Simulation summary

At the LDA level, a Ca4Mg(0 0 1) slab [No. 87] (10.0 Å slab) (remark: doubtful: it includes the strain energy of another functional's geometry) shows a surface energy γ of 0.61 J/m2. At the r2SCAN level, an AlMn2Pd2(1 0 3) slab [No. 139] shows a surface energy γ of 1.65 J/m2.